We ran r2SCANh on monoclinic ZnWO4 and found that its theoretical smallest valence-to-conduction band separation at the same k-point is 4.24 eV.